Calculated properties

Crystal, Symmetry, System, Method, Remark, Result, expt.
CaHf3N4, P63/mmc, -, HSEsol, -, DOS near EF (about ±0.4 eV) 0.205 states/eV per atom, -
L10 manganese aluminum, -, -, DFT-r2SCAN, -, DOS near EF (about ±0.4 eV) 0.520 states/eV per atom; spin polarization near EF -41.71 %; largest local spin magnetic moment μ_spin 2.885 μ_B, "MnAl (τ, P4/mmm): ordered moment 1.94 μB (for Mn)"
SnGe3Si10, R3m, "neutral Sn-on-Si antisite (site 9 of 10), 42-atom cell", HSEsol, -, DOS near EF (about ±0.4 eV) 0.051 states/eV per atom, -
iron cobalt boride FeCoB, #46, -, TM, -, DOS near EF (about ±0.4 eV) 0.685 states/eV per atom; spin polarization near EF -33.89 %; largest local spin magnetic moment μ_spin 2.175 μ_B; Fe2B–Co2B mixing energy (I4/mcm endmembers as reference) -15.50 meV per atom, -
Ta-Cu-Ga compound Ta4CuGa, #97, -, v2-sregTM, -, DOS near EF (about ±0.4 eV) 0.703 states/eV per atom, -
γ-trititanium pentoxide, -, +3% shear deformation between [010] and [100], GFN1-xTB (tight binding), "doubtful: the average over energy may be far from the value at the Fermi level itself, and can even change the other way", DOS near EF (about ±0.4 eV) 1.376 states/eV per atom, -
Sr-Au-Ag compound Sr3Au9Ag2, #12, "Ga substitutional on Au (8-fold site), substituted fraction x = 1/18", DFT-r2SCAN, -, DOS near EF (about ±0.4 eV) 0.300 states/eV per atom, -
Y-Pt-Ga compound Y4PtGa12, #229, -, DFT-HSE06, -, DOS near EF (about ±0.4 eV) 0.194 states/eV per atom, -
Mg-Pt-Al-Ga compound Mg2Pt2AlGa, #187, "(1,1) superlattice", DFT (LDA), -, DOS near EF (about ±0.4 eV) 0.303 states/eV per atom, -
SrCaMg2Co2Ga4, P4/mmm, -, HISS, -, DOS near EF (about ±0.4 eV) 0.219 states/eV per atom; spin polarization near EF 48.37 %; largest local spin magnetic moment μ_spin 1.292 μ_B, -
Hf2PSe2, #166, "Nb substitutional on Hf, substituted fraction x = 1/14", DFT-r2SCAN, -, DOS near EF (about ±0.4 eV) 0.254 states/eV per atom, -
La-Cu-In compound LaCu6In6, #12, "Sn substitutional on In (site 2 of 3), substituted fraction x = 1/12", r²SCAN+rVV10, -, DOS near EF (about ±0.4 eV) 0.265 states/eV per atom, -
Cr-Fe-Co-Ru compound CrFeCoRu, #119, "(1,1) superlattice", DFT-PBEsol, doubtful, DOS near EF (about ±0.4 eV) 1.225 states/eV per atom; spin polarization near EF -0.31 %; largest local spin magnetic moment μ_spin 1.532 μ_B, -
AgAu2SF2, Immm, -, DFT (LDA), -, DOS near EF (about ±0.4 eV) 0.175 states/eV per atom, -
Sc6AsP2Sb3, #12, -1% (010) biaxial strain, HSE12s+SOC, -, DOS near EF (about ±0.4 eV) 0.148 states/eV per atom, -
cobalt aluminum germanide CoAl6Ge2, #189, "P-62m chemical order, 50% hetero-pairs", DFT-r2SCAN, -, DOS near EF (about ±0.4 eV) 0.228 states/eV per atom, -
Sr-Mg-Pt-In compound SrMg2PtIn, #107, "Hg substitutional on In, substituted fraction x = 1/5", r²SCAN+SOC, -, DOS near EF (about ±0.4 eV) 0.489 states/eV per atom, -
iron carbide, #182, "neutral C-site vacancy, cell size N_atoms = 24", HISS, -, DOS near EF (about ±0.4 eV) 0.233 states/eV per atom; spin polarization near EF -42.80 %; net spin magnetization integrated over the cell 51.2 μ_B; largest local spin magnetic moment μ_spin 3.096 μ_B, -
Lu4Sb2BiAs, R-3m, 2 + 2 superlattice, DFT-PBEsol, -, DOS near EF (about ±0.4 eV) 0.172 states/eV per atom, -
Ni-Pt-Al compound NiPt3Al8, #221, -, DFT-r2SCAN, -, DOS near EF (about ±0.4 eV) 0.393 states/eV per atom; frequency of the highest optical mode at Γ in the computed cell 342.1 cm-1; PtAl2–NiAl2 mixing energy (Fm-3m endmembers as reference) 3.960 meV per atom, -
Pd-Ag compound Pd7Ag6, #166, "neutral Ag-site vacancy (16-fold site), cell size N_atoms = 52", DFT-PBEsol, -, DOS near EF (about ±0.4 eV) 0.605 states/eV per atom, -
Ru3AsP, #164, "(2,2) superlattice", DFT-PBEsol, -, DOS near EF (about ±0.4 eV) 0.675 states/eV per atom, -
lanthanum cobalt boride LaCo4B, #191, "Ni substitutional on Co (6-fold site), 4.17% Ni-doped", DFT-HSE06, "doubtful: the cells may be in different spin or electronic states, so their differences needn't come from the stated change", DOS near EF (about ±0.4 eV) 0.373 states/eV per atom; spin polarization near EF -19.52 %; net spin magnetization integrated over the cell 33.33 μ_B; largest local spin magnetic moment μ_spin 2.232 μ_B, -
scandium tin phosphide Sc3SnP2, #194, -, DFT-PBEsol, -, DOS near EF (about ±0.4 eV) 0.268 states/eV per atom; shear modulus (VRH average) 55.66 GPa; VRH-averaged elastic modulus E 137.6 GPa; elastic stiffness constant C11 148.0 GPa; elastic stiffness constant C12 51.06 GPa; elastic stiffness constant C13 57.13 GPa, -
ZrCu4Al, F-43m, "Sn substituting for Al, 1 in 4", DFT-r2SCAN, -, DOS near EF (about ±0.4 eV) 0.583 states/eV per atom, -
Mg-Au-Cu compound MgAuCu2, #123, "neutral Mg-site vacancy, cell size N_atoms = 32", DFT-HSE06, -, DOS near EF (about ±0.4 eV) 0.251 states/eV per atom, -
rhodium palladium germanide RhPd3Ge4, #6, "neutral Rh on the Ge site (site 1 of 4), cell size N_atoms = 32", DFT-HSE06, -, DOS near EF (about ±0.4 eV) 0.311 states/eV per atom, -
Ca-Ga-Al compound Ca2GaAl2, #12, "neutral Al-site vacancy (4-fold site), cell size N_atoms = 30", MGGAC, -, DOS near EF (about ±0.4 eV) 0.417 states/eV per atom, -
Ca2Pt2In, C2/c, "Ni substituting for Pt, 25% Ni", DFT-HSE06, -, DOS near EF (about ±0.4 eV) 0.322 states/eV per atom, -
yttrium scandium antimonide YSc3Sb4, #65, "Ca substitutional on Sc (site 1 of 2), substituted fraction x = 1/12", N12, -, DOS near EF (about ±0.4 eV) 0.245 states/eV per atom, -
Heusler ScPd2Sn, #225, "Ta substitutional on Sc, substituted fraction x = 1/8", DFT-HSE06, -, DOS near EF (about ±0.4 eV) 0.326 states/eV per atom, -
Ir4Rh2Co2Al7Ga, #12, two solute atoms near each other, DFT-HSE06, doubtful, DOS near EF (about ±0.4 eV) 0.265 states/eV per atom, -